DFT results

According to r2SCAN+rVV10, olivine-type Ca₂SnS₄ (at a temperature of 600 K) has a lattice contribution to the thermal conductivity of 1.8 W/(m·K), an isotopically pure κph of 1.8 W/(m·K), a lattice thermal conductivity at a grain size of 100 nm of 1.4 W/(m·K), a thermal diffusivity α (lattice only) of 1.2 mm²/s, an isochoric volumetric heat capacity of 1.53 MJ/(m³ K) and an anharmonic phonon linewidth as a percentage of phonon frequency (weighted by heat capacity) of 3.7.

According to r2SCAN+U, Rb₃TiF₆ [P1̄, triclinic] has a magnetic moment per atom of 0.10 μ_B/atom.

At the DFT (r2SCAN) level, YGeF7 [P21/c] shows a B/G of 1.51, a longitudinal wave velocity of 5.38 km s⁻¹, a sound velocity vT (shear mode) of 3.19 km s⁻¹, a mean sound velocity vm of 3.53 km s⁻¹, a Debye temperature of 447 K and an amorphous limit of the lattice thermal conductivity of 1.2 W/(m·K).

At the r2SCAN shifted to the HSE06 gap+SOC level, Zn₃AsAt₃ [Pm, monoclinic] shows a n(589 nm) at 39° from c of 2.87, a refractive index along the b axis at 589 nm of 2.88 and a RI at 589 nm (vibration direction 39° from a) of 2.91.

Experiment gives Na2Pb(OH)6 (phase not stated) a density of 3.943 g/cm³. According to r2SCAN+rVV10, Na₂Pb(OH)₆ [R3̄, rhombohedral] has an energy above the convex hull of 0.0 meV/atom, an E_coh of 3.70 eV/atom, a crystal density of 4.11 g/cm³ and a ΔEf with SOC of -1.253 eV/atom.

According to hybrid DFT (HSE06), Rb₃Cu₂Cl₇ [Ccce, orthorhombic] has a theoretical electronic band gap of 2.42 eV.

At the DFT (r2SCAN) level, Cs₂PdF₅ [P4/mmm, tetragonal] shows a theoretical electronic band gap of 1.21 eV.

At the DFT (r2SCAN) level, WSi [P4/nmm, tetragonal] shows a bulk modulus B0 of 257 GPa.